barium bismuth telluride BaBi4Te4 (space group No. 164) by r2SCAN+rVV10 → unit cell volume (Z = 1) 330.1 Å³, volume per atom 36.68 Å³
Ga4SiO8 (space group No. 12) by GFN1-xTB (tight binding) (remark: doubtful: it relaxed to a cell whose proportions differ from the given one's by over 8%) → unit cell volume (Z = 2) 310.6 Å³
Ba4CuAgAu8Sb6 (space group I-42m) by MACE-MPA-0 (machine-learned potential) → cell volume V (40 atoms) 1055 Å³, volume per atom 26.36 Å³
Nb-Pd compound Nb2Pd (space group No. 69) by HISS → volume of the conventional unit cell 198.9 Å³, number of formula units Z 4
IrVSb4C6O6F26 (space group P1) by r2SCAN+rVV10 → volume of the conventional unit cell 663.1 Å³, number of atoms in the cell 44, volume per atom 15.07 Å³
Pt-Cu-Ni compound Pt2Cu3Ni3 (space group No. 69) by rev-vdW-DF2 → cell volume (32 atoms) 393.5 Å³
Eu2PI (space group No. 166) by r2SCAN → cell volume V (hexagonal axes, Z = 3) 382.4 Å³
BaSrTi2O6 (space group P4/mmm) by r2SCANh → unit cell volume (10 atoms) 122.2 Å³
ordered Ni2Ge0.5Si0.5 (space group No. 123) by MS-PBEl → conventional cell volume (6 atoms) 75.88 Å³
TiCuGeAs (space group No. 129) by r2SCAN → cell volume V 121.3 Å³, number of formula units Z 2
Ta-W compound Ta3W (space group No. 223) by HSE06 → unit cell volume (8 atoms) 142.3 Å³, volume per atom 17.79 Å³
Rb2AlS2I (space group Ama2) by HSEsol → unit cell volume 895.0 Å³, number of formula units Z 4, volume per atom 37.29 Å³